Simulation summary

CaY₅Al₃ [P6₃/mcm]
functional: r2SCAN
d(log moment)/d(log volume): 0.71
bulk modulus under hydrostatic loading: 52.6 GPa

NaMg₂TcN₄ [Pmn2₁]
functional: r2SCAN shifted to the HSE06 gap
photon energy hν at the 1 per micron onset of direct absorption: 3.09 eV
calculated excess of the optical onset over the energy gap: 0.01 eV
photon energy hν at the 10 per micron onset of direct absorption: 3.27 eV
optical absorption coefficient for vertical transitions at a wavelength of 589 nm: 0.00 per μm
photovoltaic efficiency limit of a 0.5 μm film from direct optical transitions: 3.5 %

NbMo₃SSe₇ [P3m1], neutral copper in an interstitial position (Cuᵢ), supercell of 36 atoms
functional: HSE03
electronic DOS in a window of about ±0.4 eV centered on the Fermi energy: 0.218 states/eV per atom

Co₅Pt₄ [I4/mmm]
functional: r2SCAN
remark: metallic, and in good metals electrons carry most of the heat
Wiedemann–Franz estimate of the electron thermal conductivity in PBEsol at 300 K: 120 W/mK
bulk-to-shear modulus ratio: 2.55
compressional wave velocity: 4.77 km/s
transverse sound velocity: 2.42 km/s
average sound velocity: 2.71 km/s
Debye temperature θ_D: 343 K
minimum lattice thermal conductivity: 0.97 W/mK

HfNiAs [Pnma]
functional: r2SCAN
shortest Ni–As bond length: 2.36 Å
shortest Hf–As bond length: 2.74 Å

Ca₂ZnO₃ [Cmc2₁]
functional: r2SCAN
frequency of the strongest IR mode: 378 1/cm
integrated molar absorption coefficient of the strongest IR band: 694 km/mol
total infrared intensity: 3408 km/mol
largest ω_LO among the polar modes: 610 1/cm

NaLiSn₂Br₆ [R3]
functional: PBEsol
elastic stiffness constant C13: 14.11 GPa
elastic stiffness constant C33: 23.97 GPa
elastic stiffness constant C44: 7.42 GPa
Poisson's ratio (Voigt–Reuss–Hill average): 0.370
longitudinal sound speed in the polycrystalline material: 2.448 km/s
polycrystalline shear wave velocity: 1.112 km/s

ZnBe4Te5 [I-4]
functional: r2SCAN
ΔE_f: -0.48 eV/atom